We ran r2SCAN and r2SCAN+rVV10 on BaAg$_{2}$SnSeS$_{3}$ in P1 (remark: signs depend on the cell's orientation) and found that its electrons' part of the Pockels coefficient (r43) is 0.95 pm/V, its electrons' part of the Pockels coefficient (r53) is 0.53 pm/V, its electrons' part of the Pockels coefficient (r22) is -0.77 pm/V, its electrons' part of the Pockels coefficient (r11) is -0.67 pm/V, its electrons' part of the Pockels coefficient (r32) is 0.83 pm/V and its electrons' part of the Pockels coefficient (r21) is 0.56 pm/V. When Sc6Pd5Pt in Immm is calculated with r2SCAN, the unscreened plasma energy of free electrons is 5.73 eV, the least unscreened plasma energy over polarisations is 5.38 eV, the lowest plasmon is 10.78 eV, the plasmonic quality −ε1/ε2 at 633 nm is 0.98, the sunlight absorbed by an opaque piece is 37 % and the daylight through a 10 nm film is 59 %. We ran PBEsol on A15 tungsten (+2.4% biaxial (110) strain at constant perpendicular cell length) (remark: without LO-TO splitting) and found that its highest zone-center phonon is 232 cm-1. When Cd$_{8}$SeTe$_{7}$ in P$\bar{4}$2m is calculated with PET-MAD-S 1.6 (machine-learned potential), the lowest optical phonon at the zone centre (negative if imaginary) is 29.35 cm⁻¹. We ran r2SCAN+rVV10 on C$_{22}$H$_{28}$MgN$_{2}$O$_{10}$ in P$\bar{1}$ and found that its electron effective mass is 9.90 m_e. We ran r2SCAN with hybrid band edges on amorphous Si$_{0.9}$Dy$_{0.1}$O$_{1.95}$/4H-SiC (remark: a learned potential made the glass; 4f levels left out) and found that its hole barrier is 3.27 eV. We ran r2SCAN+rVV10 on MnH2Se2 in C2/m and found that its nearest neighbours (H–H) is 0.75 Å and its nearest neighbours (Mn–Se) is 2.47 Å. We ran r2SCAN+rVV10 on BaAuPuTe$_{3}$ in Cmcm and found that its band centre from the valence band top (filled shells, Pu 5f) is -1.12 eV, its electrons per atom (filled shells, Te 5s) is 1.7, its band centre from the valence band top (filled shells, Te 5s) is -11.30 eV, its electrons per atom (filled shells, Te 5p) is 4.7 and its band centre from the valence band top (filled shells, Te 5p) is -2.80 eV. We ran r2SCAN+rVV10 on C$_{24}$H$_{12}$I$_{4}$N$_{2}$ in P$\bar{1}$ and found that its electron mass (along a) is 2.3 m_e and its electron mass (at 17° from the normal to the ab plane) is 15 m_e. We ran r2SCAN on LiIn$_{2}$AsTe$_{2}$ in I$\bar{4}$m2 (remark: without LO-TO splitting) and found that its highest zone-center phonon is 324 cm-1. We ran r2SCAN on MnCo$_{5}$Ge$_{3}$ in P6$_{3}$/mcm (remark: the magnetic order is undecided) and found that its magnetic moment is 0.58 μB/atom. We ran r2SCAN on Mn$_{4}$AlSi$_{3}$(01$\bar{1}$2) surface in R3 and found that its surface energy is 1.81 J/m2.